DFT results

crystal	space group	method	volume [Å³/atom]
BiSb$_{15}$Br$_{48}$	Cm, monoclinic	HSE06+D3	31.9